According to r2SCAN, Mg₆S₅Se [C2/m] (at 600 K) has a κ_ph ∥ a of 3.3 W m-1 K-1, a κ_lat (b axis) of 3.2 W m-1 K-1 and a c-axis phonon thermal conductivity k_ph of 3.3 W m-1 K-1. According to r2SCAN, CaO₁₁P₂Ta₂ [C2/c] (at 300 K) has a κ_ph ∥ a of 3.7 W m-1 K-1, a κ_lat (b axis) of 2.1 W m-1 K-1 and a c-axis phonon thermal conductivity k_ph of 3.2 W m-1 K-1.